Cd3ZnO4 [P-43m] by DFT (r2SCAN) => S_vib at 50 K 32.0 J/(mol K), S_vib at 100 K 80.0 J/(mol K), S_vib at 200 K 159.2 J/(mol K), S_vib at 298 K 221.6 J/(mol K), S_vib at 600 K 348.0 J/(mol K), S_vib at 1000 K 447.2 J/(mol K)
Al9BaNi2 [P6/mmm, No. 191] by DFT (r2SCAN) => S_vib at 50 K 23 J/(mol K), S_vib at 100 K 86 J/(mol K), S_vib at 200 K 221 J/(mol K), S_vib at 298 K 323 J/(mol K), S_vib at 600 K 520 J/(mol K), S_vib at 1000 K 670 J/(mol K)